Calculated properties

SevenNet-l3i5 (machine-learned potential) run on AlAuO3 (C2/c, #15) finished: volume of the conventional unit cell (20 atoms) = 237.5 Å³, volume per atom = 11.88 Å³
vdW-DF-cx run on PtIrW2 (Pmm2, #25) finished: volume of the conventional unit cell (4 atoms) = 59.67 Å³, volume per atom = 14.92 Å³